DFT results

| Compound | Symmetry | System | Functional | Result | observed |
|---|---|---|---|---|---|
| NbRe4 | I4/mmm, no. 139 | - | PBEsol+DMFT | Sommerfeld coefficient γ 10.825 mJ/(mol K²) | Nb0.2Re0.8 (alloy, α-Mn type, I-43m): Sommerfeld coefficient = 5 mJ/(mol K²) |
| Na4HgAs2 | R-3m, no. 166 | - | r2SCAN+rVV10 | constant-volume heat capacity (Cv, 50 K) 72.8 J/(mol K); constant-volume heat capacity (Cv, 100 K) 128.8 J/(mol K); constant-volume heat capacity (Cv, 200 K) 160.3 J/(mol K); constant-volume heat capacity (Cv, 298 K) 168.0 J/(mol K); constant-volume heat capacity (Cv, 600 K) 172.9 J/(mol K); constant-volume heat capacity (Cv, 1000 K) 174.3 J/(mol K) | - |
| Zr2V3Mo | R-3m, no. 166 | - | r2SCAN | distance to the convex hull 15 meV per atom; crystal binding energy relative to isolated atoms 5.22 eV per atom; density of states at the Fermi level 1.23 per eV per atom; bare Sommerfeld coefficient 17.34 mJ/(mol K²); crystallographic density Dx 7.02 g/cm3 | - |
| CaScCo4 | F-43m, no. 216 | - | r2SCAN | distance to the convex hull 127 meV per atom; crystal binding energy relative to isolated atoms 4.18 eV per atom; density of states at the Fermi level 1.18 per eV per atom; bare Sommerfeld coefficient 16.62 mJ/(mol K²); crystallographic density Dx 6.09 g/cm3 | - |
| VMn2Ge | P4/mmm | on the lattice of VMn2Si | PBEsol+DMFT | Sommerfeld coefficient γ 15.504 mJ/(mol K²) | - |
| Ca2Pt3InGe4 | P-4m2, no. 115 | - | r2SCAN | distance to the convex hull 64 meV per atom; crystal binding energy relative to isolated atoms 4.62 eV per atom; density of states at the Fermi level 0.38 per eV per atom; bare Sommerfeld coefficient 9.0 mJ/(mol K²); crystallographic density Dx 9.05 g/cm3; formation energy per atom including spin-orbit coupling -0.697 eV per atom | - |
| Pd2PtTe2 | Ibam, no. 72 | - | r2SCAN | distance to the convex hull 78 meV per atom; crystal binding energy relative to isolated atoms 3.97 eV per atom; density of states at the Fermi level 0.66 per eV per atom; bare Sommerfeld coefficient 7.75 mJ/(mol K²); crystallographic density Dx 10.97 g/cm3; formation energy per atom including spin-orbit coupling -0.266 eV per atom | - |
| Yb2AlSbO6 | I4/m, no. 87 | - | r2SCAN | distance to the convex hull 263 meV per atom; crystal binding energy relative to isolated atoms 5.42 eV per atom; density of states at the Fermi level 0.70 per eV per atom; bare Sommerfeld coefficient 16.4 mJ/(mol K²); crystallographic density Dx 8.64 g/cm3; formation energy per atom including spin-orbit coupling -2.687 eV per atom | - |
| Ge2P2S6 | Pc, no. 7 | - | r2SCAN+rVV10 | S_vib(50 K) 37 J/(mol K); S_vib(100 K) 101 J/(mol K); S_vib(200 K) 210 J/(mol K); S_vib(298 K) 291 J/(mol K); S_vib(600 K) 451 J/(mol K); S_vib(1000 K) 575 J/(mol K) | - |
| La5Ru3In2 | I2_13, no. 199 | - | r2SCAN | distance to the convex hull 0.0 meV per atom; crystal binding energy relative to isolated atoms 4.80 eV per atom; density of states at the Fermi level 0.77 per eV per atom; bare Sommerfeld coefficient 18.2 mJ/(mol K²); crystallographic density Dx 7.84 g/cm3 | - |
| VMo2CrO6 | R3, no. 146 | under 2 GPa | PBEsol+DMFT | Sommerfeld coefficient γ 15.21 mJ/(mol K²) | - |
| Ni8CuRhAl10 | I4/mmm | +3% biaxial strain in the (001) plane | PBEsol+DMFT | Sommerfeld coefficient γ 21.04 mJ/(mol K²) | - |
| δ-ZnCl2 | - | - | r2SCAN+rVV10 | S_vib(50 K) 17.7 J/(mol K); S_vib(100 K) 43.2 J/(mol K); S_vib(200 K) 81.9 J/(mol K); S_vib(298 K) 108.6 J/(mol K); S_vib(600 K) 159.0 J/(mol K); S_vib(1000 K) 196.8 J/(mol K) | ZnCl2 (phase not stated): standard entropy = 108.3 J/(mol K) (298 K) |
| c-BAs | - | - | r2SCAN | S_vib(50 K) 1.0 J/(mol K); S_vib(100 K) 6.2 J/(mol K); S_vib(200 K) 19.0 J/(mol K); S_vib(298 K) 30.8 J/(mol K); S_vib(600 K) 58.8 J/(mol K); S_vib(1000 K) 82.6 J/(mol K) | standard entropy = 31.5 J/(mol K) (298 K) |
| VCu | P21/m | - | r2SCAN | distance to the convex hull 59 meV per atom; crystal binding energy relative to isolated atoms 4.22 eV per atom; density of states at the Fermi level 0.51 per eV per atom; bare Sommerfeld coefficient 2.42 mJ/(mol K²); crystallographic density Dx 7.52 g/cm3 | - |
| TaNi | P4/nmm, no. 129 | - | PBEsol+DMFT | Sommerfeld coefficient γ 2.870 mJ/(mol K²) | - |